Calculated properties

- a-SiN₁.₃₃₃, S substitutional on Si: HSE06 (remark: this method missed its lab check in oxides; a learned potential made the glass; only 3 of 6 sites gave a value) standard deviation of the site distribution of vertical levels for the +2 to +1 transition, referenced to the valence band top 0.15 eV